Compound & Symmetry & Functional & Computed optical gap by G0W0 and the Bethe-Salpeter equation [eV] & Energy of the lowest direct exciton by G0W0 and the Bethe-Salpeter equation [eV] & Computed binding energy of the exciton that the optical gap counts [eV] & experiment \\
\hline
SrTi(PO$_4$)$_2$ & C2/m & G0W0 with the Bethe-Salpeter equation (from r²SCAN) & 4.04 & 4.06 & 1.35 & SrTi(PO4)2 (phase not stated): optical gap = 3.6 eV (UV absorption edge, UV-Vis absorption) \\
ordered Cs$_{0.5}$Rb$_{0.5}$Cl & P4/mmm & G0W0 with the Bethe-Salpeter equation (from r²SCAN) & 7.55 & 7.55 & 0.83 & - \\